compound, space group, functional, result
W3AlGaO12, P213, r2SCAN, unit cell volume 1140 Å³; number of atoms in the cell 68
VTi3O8, C2/m, PBEsol, unit cell volume 244.3 Å³; number of formula units Z 2; volume per atom 10.18 Å³